Li3Mg2Zn2NbS8 [P-4], interstitial Cu | SCAN | change in total magnetic moment of the cell on adding one Cu atom 1 μB